Simulation summary

compound & symmetry & case & theory & computed band gap [eV] \\
\hline
trigonal MgZnSe2 & P3m1, No. 156 & (0001) biaxial strain, ε_∥ = -1.5%, ε_⊥ = 0 & HSE06@PBE & 2.8 \\